| Crystal | Space group | Functional | Remark | Result |
|---|---|---|---|---|
| RbGd2CuSe4 | Cmcm | PBE+U | - | total magnetic moment per formula unit 0.00 μB |
| Li2O | Fm-3m | r²SCAN | - | net moment per formula unit 0.00 μB |
| Si2TeSe3 | C2 | r2SCAN+rVV10 | - | magnetic moment 0.00 μB/formula unit |
| Ba2NiPdSb2 | P-6m2 | r2SCAN+rVV10 | - | net moment per formula unit 0.53 μB |
| MnGeTe2 | P4/mmm | r2SCAN+rVV10 | - | total magnetic moment 0.00 μB per formula unit |
| HgTe | Pmma | r²SCAN | - | total magnetic moment per formula unit 0.00 μB |
| VBe12 | I4/mmm | r²SCAN | - | net moment 0.00 μB per formula unit |
| RhVO4 | I4_1md | r²SCAN | - | magnetic moment 0.00 μB/formula unit |
| MnTeS2 | R-3m | LDA | another spin order may be lower | magnetic moment 1.91 μB per formula unit |
| HgAl2S4 | I-4 | HSE06 | - | net moment 0.00 μB/formula unit |
| MgMnTe2 | P-3m1 | LDA | not the ground state | total spin moment per formula unit 4.96 μB |
| TlNbSe2 | P-6m2 | r²SCAN | - | magnetic moment 0.00 μB per formula unit |
| Ba2TiGeO6 | Pm-3m | r2SCAN+rVV10 | - | total magnetic moment 0.00 μB per formula unit |
| Ba3VO5 | P4/mmm | r²SCAN | - | total spin moment 0.00 μB per formula unit |
| Ti2TaNbNi2Al10 | I4/mmm | GAM | another spin order may be lower | total magnetic moment 2.20 μB per formula unit |
| LaMnSi2 | Cmcm | r²SCAN | - | net magnetic moment per formula unit 0.00 μB |
| hexagonal Laves phase VBe2 | - | PBE | - | magnetic moment 0.00 μB/formula unit |
| BaBiSe3 | P2_12_12_1 | r2SCANh | - | total spin moment 0.00 μB/formula unit |
| PaNi3 | R-3m | r²SCAN | - | magnetic moment per formula unit 0.00 μB |
| Sr2ScRuO6 | R-3 | PBE | another spin order may be lower | total spin moment 2.99 μB/formula unit |
| ZrRhCoAl | F-43m | HSE06 | not the ground state | magnetic moment per formula unit 1.0 μB |
| Lu2TiO5 | P21/m | r²SCAN | - | total magnetic moment 0.00 μB per formula unit |
| MnPd14Sb | P4/mmm | r²SCAN | - | magnetic moment per formula unit 0.00 μB |
| PbBi4Nb2O11Te | Pmc2_1 | r²SCAN | - | total magnetic moment per formula unit 0.00 μB |
| NiIn2S4 | I-4 | vdW-DF2 | another spin order may be lower | net magnetic moment 1.98 μB per formula unit |
| Fe2Co3Ni3 | Pmmm | LDA | another spin order may be lower | magnetic moment per formula unit 11.83 μB |
| AlTi2O5 | Cmcm | HSE06 | - | total spin moment 0.00 μB per formula unit |
| CoSi4O10 | P4/ncc | DD-r2SCANH | another spin order may be lower | total magnetic moment per formula unit 3.0 μB |
| RbSrI3 | Pnma | r²SCAN | - | magnetic moment 0.00 μB per formula unit |
| ScHfCN | P4/nmm | r²SCAN | - | net magnetic moment per formula unit 0.00 μB |
| TlCl | Pm-3m | optB86b-vdW | - | net magnetic moment 0.00 μB per formula unit |
| MnRe5Cd2Ge4 | Cmmm | r2SCAN+rVV10 | not the ground state | magnetic moment per formula unit 3.59 μB |